DFT results

Pt4Si [#114] / DFT (r2SCAN) / cell volume V (Z = 2): 150.3 Å³
CuPN2 [I-42d] / GAM / conventional cell volume: 160.7 Å³ / number of formula units Z: 4
AlCdPdHf [#216] / MACE-MPA-0 (machine-learned potential) / volume of the conventional unit cell (Z = 4): 287.3 Å³
brookite TiO2 [Pbca] / DFT (PBE) / volume of the conventional unit cell: 263.8 Å³ / number of atoms in the cell: 24
GaAgSSe [#24] / WC / conventional cell volume (Z = 4): 370.2 Å³
Ti3SiC2 [#194] / revTPSS / volume of the unit cell: 142.6 Å³ / number of atoms in the cell: 12 / volume per atom: 11.88 Å³
γ-TaNO / SevenNet-0 (machine-learned potential) / unit cell volume: 330.6 Å³ / number of atoms in the cell: 24
Sr5CaAg4Zn2 [C2/m] / HSE03 / volume of the unit cell: 724.0 Å³ / number of formula units Z: 2
Mg2Hg2SeS3 [Pm] / PET-OMAD-S (machine-learned potential) / conventional cell volume (8 atoms): 197.4 Å³ / volume per atom: 24.68 Å³
hcp Cd / DFT (r2SCAN) / unit cell volume: 44.03 Å³ / number of atoms in the cell: 2 / volume per atom: 22.02 Å³
BaSn2 [P63/mmc] / TM / unit-cell volume: 208.0 Å³ / number of atoms in the cell: 6 / volume per atom: 34.67 Å³
Ti2KBr8 [#2] / r²SCAN+U+rVV10 / volume of the conventional unit cell: 763.2 Å³ / number of atoms in the cell: 22
CuRhCa3 [#59] / DFT (r2SCAN) / unit cell volume: 252.1 Å³ / number of atoms in the cell: 10 / volume per atom: 25.21 Å³
MnPtF6 [R-3] / DFT (r2SCAN) / cell volume (hexagonal axes, 24 atoms): 318.0 Å³
TiAg2BaTe4 [#121] / r²SCAN+rVV10 / unit cell volume (Z = 2): 519.2 Å³
MoW5Ta6 [#71] / HISS / unit cell volume: 399.5 Å³ / number of atoms in the cell: 24 / volume per atom: 16.65 Å³
Ti2La2O7 [#227] / DFT-LDA / cell volume: 1087 Å³ / number of formula units Z: 8
Ni5Si3 [#65] / DFT (r2SCAN) / unit cell volume (16 atoms): 170.7 Å³
YLaCF [#160] / DFT (PBEsol) / conventional cell volume (hexagonal axes): 206.6 Å³ / number of formula units Z: 3 / volume per atom: 17.21 Å³
MoWN [#160] / SevenNet-l3i5 (machine-learned potential) / volume of the unit cell (hexagonal axes): 109.7 Å³ / number of atoms in the cell: 9
GaAlN2 [#31] / PET-OMat-S (machine-learned potential) / unit cell volume: 89.44 Å³ / number of formula units Z: 2 / volume per atom: 11.18 Å³
PtLaBN [#129] / DFT-LDA / volume of the conventional unit cell (8 atoms): 111.3 Å³ / volume per atom: 13.91 Å³
ordered GaTe0.5Se0.5 [#186] / PET-MAD-S 1.6+D3(BJ) (machine-learned potential) / cell volume V (8 atoms): 218.1 Å³
NaLiCuBr3 [P21/m] / DFT (r2SCAN) / cell volume V (12 atoms): 285.2 Å³